AgAl3 (Cmcm) / HSE06 / unit-cell volume 268.1 Å³ / number of formula units Z 4
BeCH4I2 (Ama2) / r²SCAN+D3 / cell volume (32 atoms) 610.9 Å³ / volume per atom 19.09 Å³
BaBe2P2 (P-3m1) / PBEsol / cell volume V 91.31 Å³ / number of atoms in the cell 5
La2Sc2SnSi (I4mm) / PET-OMAD-S (machine-learned potential) / unit cell volume (12 atoms) 314.9 Å³
Hg7S2Se2Te3 (R3m) / PET-OMat-S+D3(BJ) (machine-learned potential) / unit cell volume (hexagonal axes) 1295 Å³ / number of formula units Z 3
LuInNb2O8 (Cm) / MACE-MPA-0 (machine-learned potential) / unit cell volume 361.2 Å³ / number of atoms in the cell 24
Ba3Ti2SnO9 (P-3m1) / rigid-ion Morse (force field) / volume of the unit cell (Z = 1) 198.1 Å³
HfGeO4 (Cmmm) / SevenNet-0 (machine-learned potential) / volume of the conventional unit cell (Z = 2) 134.4 Å³ / volume per atom 11.20 Å³
CoAuIn3 (P3m1) / r2SCAN / unit cell volume 97.68 Å³ / number of formula units Z 1
Co3PtN (Cmcm) / r2SCAN / cell volume 225.0 Å³ / number of formula units Z 4
Mg4GeSe5 (I4/m) / PBEsol / conventional cell volume 411.9 Å³ / number of formula units Z 2
ordered In0.5Ga0.5As (Cmmm) / GFN1-xTB (tight binding) / unit cell volume (48 atoms) 1276 Å³ / volume per atom 26.59 Å³
BaZn2P2 (I4/mmm) / PBEsol / cell volume (10 atoms) 204.1 Å³ / volume per atom 20.41 Å³
VMoO5 (I4mm) / revPBE / unit cell volume (Z = 2) 237.1 Å³
rhombohedral β-CuSCN / r²SCAN+rVV10 / unit cell volume (hexagonal axes, Z = 3) 199.7 Å³
LaY4N5 (R-3m) / PBE / cell volume V (hexagonal axes, 30 atoms) 464.9 Å³
MoMnIrSi (F-43m) / r2SCAN / cell volume 214.6 Å³ / number of atoms in the cell 16 / volume per atom 13.41 Å³
MgO (P63/mmc) / r²SCAN+rVV10 / unit cell volume 149.3 Å³ / number of formula units Z 8
Hf4Ir4BiSb3 (P-43m) / MACE-MPA-0 (machine-learned potential) / unit-cell volume 256.9 Å³ / number of atoms in the cell 12 / volume per atom 21.41 Å³
YRuSi (P4/nmm) / r2SCAN / unit-cell volume 115.1 Å³ / number of formula units Z 2 / volume per atom 19.18 Å³
LaGa3 (Pmmn) / PBEsol / cell volume 166.9 Å³ / number of atoms in the cell 8
Cd2Mg2SSe3 (P3m1) / PBEsol / cell volume V 209.9 Å³ / number of formula units Z 1 / volume per atom 26.24 Å³
In5GaAlP7 (R3m) / GFN1-xTB (tight binding) / cell volume (hexagonal axes, 42 atoms) 1051 Å³
AlGaN2 (P3m1) / PBE / volume of the conventional unit cell 89.57 Å³ / number of formula units Z 2